DFT results

Task: estimate the r²SCAN result for CuSO4 (space group P4/n).
Answer: unit-cell volume 167.6 Å³ and number of formula units Z 2